First-principles data

Q: What does GLLB-SC give for ordered Hf0.5Zr0.5O2 (P4/nbm) (at the lattice parameters of HfTiO4)?
A: The me* is 0.86 m₀.

Q: What does r2SCAN meta-GGA give for LiCa2Ta3O10 (I-4m2)?
A: The me* is 0.45 m₀.

Task: estimate the r2SCAN meta-GGA result for K2AgAuH6 (I4/mmm).
Answer: me* 0.64 m₀

Q: What does r2SCAN meta-GGA give for Li6Ca2MgO6 (R-3)?
A: The me* is 0.56 m₀.